Within r²SCAN, Mg₅Rh₃ (I4/mmm) is found to have a bulk modulus B_0 of 97 GPa.

Within derived from HSE06, and from the study of self-trapping (r2SCAN, with the carrier's self-interaction removed), with any spin-orbit correction, HfZrO4 (P21) is found to have a theoretical energy gap, corrected for any spin-orbit coupling, minus the depth of the self-trapped electron state below the CBM of 4.56 eV.

Within r²SCAN, Ti4AlC2P (P-6m2) is found to have an ε_2 at 3 eV excluding the intraband (Drude) term of 16 and an ε_2 at 5 eV excluding the intraband (Drude) term of 13.

Within r²SCAN, SrYNi₂Ge₄ (Amm2) is found to have an avg. Im ε_inter for λ from 800 to 2500 nm of 24.

K substituting for Hf in HfWSi (Pnma) (1 in 8) was studied in SevenNet-l3i5 (machine-learned potential), where its substitution energy E_sub equals 4.80 eV.

C₁₁H₁₀Cl₂N₂O₄ (P1̄) was studied in r2SCAN+rVV10, where its average net Bader charge per C atom equals 0.42 e, its average net Bader charge per H atom equals 0.23 e, its average net Bader charge per O atom equals -1.24 e, its average net Bader charge per N atom equals -0.76 e and its average net Bader charge per Cl atom equals -0.23 e.

Ti₃RhIr₂ (P4/mmm) was studied in r²SCAN, where its plasma energy equals 4.90 eV, its rms Fermi velocity ⟨v_F²⟩^(1/2) equals 3.93 ×10⁵ m/s, its figure of merit ρ_0λ equals 9.04 ×10⁻¹⁶ Ω m², its lowest plasma frequency ω_p equals 4.76 eV, its Drude plasma energy (maximum over directions) equals 5.15 eV and its ρλ product along the best axis equals 8.76 ×10⁻¹⁶ Ω m².

CuGeSbI3 (P-3m1) was studied in r²SCAN, where its crystal density equals 5.14 g/cc, its energy relative to competing phases equals 46 meV per atom and its atomisation energy per atom equals 2.56 eV per atom.